- ZrPo (P6_3/mmc, #194): r2SCAN+SOC (remark: doubtful) mean Fermi velocity ⟨v_F⟩ 3.496 10⁵ m/s
- SrB6 (Pm-3m, #221), valence-band holes: HSE06+SOC Seebeck coefficient (1e+18 cm⁻³ doping, 300 K) 484 μV K⁻¹, Seebeck coefficient (1e+19 cm⁻³ doping, 300 K) 290 μV K⁻¹, Seebeck coefficient (1e+20 cm⁻³ doping, 300 K) 120 μV K⁻¹, Seebeck coefficient (1e+21 cm⁻³ doping, 300 K) 38 μV K⁻¹
- Zn2SiF8 (C2/m): r²SCAN 44 component of the elastic stiffness tensor in Voigt notation 25.3 GPa, 55 component of the elastic stiffness tensor in Voigt notation 15.8 GPa, 66 component of the elastic stiffness tensor in Voigt notation 18.1 GPa, 15 component of the elastic stiffness tensor in Voigt notation -14.4 GPa, 25 component of the elastic stiffness tensor in Voigt notation -3.0 GPa, 35 component of the elastic stiffness tensor in Voigt notation -3.3 GPa
- FeRhAl2 (P4/mmm, #123): r²SCAN interband imaginary permittivity ε″ at 0.5 eV 68, interband imaginary permittivity ε″ at 0.75 eV 40, interband imaginary permittivity ε″ at 1 eV 36, interband imaginary permittivity ε″ at 1.25 eV 36, interband imaginary permittivity ε″ at 1.5 eV 36, interband imaginary permittivity ε″ at 2 eV 16
- Ag2CdGeTe2Se2 (C2, #5), Vac_{Cd} center, in the growth limit that most favours this defect: r2SCAN+rVV10 with HSE06 band edges formation energy (E_F = E_g/2) 1.14 eV
- InAl2N3 (I-4m2, #119), +1.5% uniaxial deformation along [110]: HSE06 computed band-gap energy 2.89 eV
- Sr2MgRh4Sn3 (P-4m2, #115): r²SCAN plasma frequency ω_p 3.68 eV, root-mean-square Fermi velocity 5.18 ×10⁵ m/s, product of electrical resistivity ρ and carrier mean free path λ 19.2 ×10⁻¹⁶ Ω m², smallest intraband plasma frequency 3.39 eV, ω_p,max 3.82 eV, ρλ product along the best axis 17.4 ×10⁻¹⁶ Ω m²
- Ga2TeS4 (I4/m): r2SCAN+rVV10 distance to the convex hull 8 meV/atom, cohesive energy per atom 3.56 eV atom⁻¹, crystallographic density D_x 4.07 g/cc, heat of formation with spin-orbit effects included -0.575 eV atom⁻¹
- CuAgCdSnS2Se2 (P1, #1): PBEsol formation energy per atom -0.36 eV atom⁻¹
- Cs2SrTa6Cl18 (R-3, #148): r2SCAN+rVV10 mean Bader effective charge Q_B of Cs 0.88 e, mean Bader effective charge Q_B of Sr 1.64 e, mean Bader effective charge Q_B of Ta 1.43 e, mean Bader effective charge Q_B of Cl -0.67 e
- Ti2PdC (R-3m, #166): r²SCAN L* 72, a* value 0.00, b* -2, C*_ab 2
- TiNbSe4 (P2/m, #10), +2% biaxial strain in (001), no Poisson relaxation: r2SCAN+D3(BJ) (remark: without LO-TO splitting) maximum zone-center phonon frequency (no LO-TO splitting) 303 cm^-1
- Sr3PBr3 (I4_132, #214): r2SCAN+rVV10 single-axis rms displacement u_rms (Sr, 298 K) 0.118 Å, single-axis rms displacement u_rms (P, 298 K) 0.110 Å, single-axis rms displacement u_rms (Br, 298 K) 0.138 Å
- Y4GePS2 (P2/m, #10): r²SCAN mean Bader effective charge Q_B of Y 1.80 e, mean Bader effective charge Q_B of Ge -2.07 e, mean Bader effective charge Q_B of P -1.98 e, mean Bader effective charge Q_B of S -1.56 e
- Heusler Fe2TiSi, C_{Si} center, in the growth limit that most favours this defect: r2SCAN with HSE06 band edges defect formation energy of the 0 charge state for E_F at the valence band edge 4.93 eV
- KPrTe2 (R-3m, #166), for T = 300 K: r2SCAN+rVV10 phonon frequency below which 50% of the heat is carried for a grain size of 100 nm 53 cm^-1, phonon frequency below which 90% of the heat is carried for a grain size of 100 nm 107 cm^-1